Task: estimate the rVV10 result for trigonal PtZr2S4Se2 (P3m1).
Answer: volume of the unit cell 205.6 Å³ and number of atoms in the cell 9

Q: What does r2SCAN give for rhombohedral CaSr3Si8 (R32)?
A: The cell volume V (hexagonal axes, 36 atoms) is 822.6 Å³.

Task: estimate the PET-OMAD-S (machine-learned potential) result for InN (P-6m2).
Answer: volume of the conventional unit cell (Z = 1) 26.13 Å³

Q: What does HSEsol give for CsLaS2 (R-3m)?
A: The volume of the unit cell (hexagonal axes, Z = 3) is 379.6 Å³ and the volume per atom is 31.63 Å³.

Q: What does r2SCAN give for monoclinic Ba21OSe6S8F12 (Cm)?
A: The unit cell volume (Z = 2) is 2753 Å³.

Q: What does r2SCAN give for rhombohedral ZnLaPS (R-3m)?
A: The cell volume V (hexagonal axes) is 560.3 Å³ and the number of atoms in the cell is 24.

Q: What does PBE+D3(BJ) give for InGaTe2 (P-6m2)?
A: The cell volume (8 atoms) is 260.6 Å³ and the volume per atom is 32.57 Å³.

Q: What does optB88-vdW give for trigonal SbSe (P-3m1)?
A: The cell volume V is 352.1 Å³ and the number of formula units Z is 6.

Task: estimate the r2SCAN result for cubic Pd3Mg (Fm-3m).
Answer: cell volume V (Z = 4) 245.3 Å³

Task: estimate the optB88-vdW result for hexagonal aluminum nitride (AlN) (P63/mmc).
Answer: cell volume (4 atoms) 60.97 Å³

Q: What does vdW-DF-C09 give for double perovskite strontium aluminum tantalate (Fm-3m)?
A: The conventional cell volume is 473.7 Å³ and the number of atoms in the cell is 40.

Task: estimate the r2SCAN+rVV10 result for Heusler GaVCo2.
Answer: unit cell volume (16 atoms) 185.3 Å³ and volume per atom 11.58 Å³

Q: What does PET-OMat-S (machine-learned potential) give for hexagonal Mg2TeSe (P-6m2)?
A: The unit-cell volume is 95.46 Å³ and the number of atoms in the cell is 4.

Task: estimate the r2SCAN result for SrZnO2 (P3121).
Answer: unit cell volume (Z = 3) 182.1 Å³

Task: estimate the r2SCAN result for hexagonal Zr3GeC2 (P63/mmc).
Answer: unit cell volume 185.2 Å³ and number of atoms in the cell 12

Q: What does PET-MAD-S 1.6 (machine-learned potential) give for monoclinic Zn2RbI5 (C2)?
A: The unit cell volume is 658.6 Å³ and the number of formula units Z is 2.

Q: What does PBE give for chalcopyrite-type ZGP?
A: The volume of the unit cell is 328.0 Å³ and the number of formula units Z is 4.

Task: estimate the r2SCAN result for monoclinic CrUP (P21/m).
Answer: cell volume 96.96 Å³ and number of atoms in the cell 6

Q: What does rev-vdW-DF2 give for monoclinic zirconium trisulfide (ZrS3) (P21/m)?
A: The cell volume V is 165.7 Å³ and the number of atoms in the cell is 8.

Task: estimate the r2SCAN result for Cs2LiCdF6 (I4/mmm).
Answer: unit-cell volume (20 atoms) 327.5 Å³

Q: What does r2SCAN+rVV10 give for tetragonal InZn2AgTe4 (I-4)?
A: The conventional cell volume (16 atoms) is 489.9 Å³ and the volume per atom is 30.62 Å³.

Task: estimate the r2SCAN result for tetragonal MgCu2GeTe4 (I-42m).
Answer: cell volume 455.0 Å³ and number of atoms in the cell 16

Task: estimate the LDA result for trigonal BiBaKI6 (P312).
Answer: unit cell volume 410.4 Å³ and number of atoms in the cell 9

Q: What does PBEsol give for clausthalite (lead(II) selenide)?
A: The cell volume (8 atoms) is 227.3 Å³.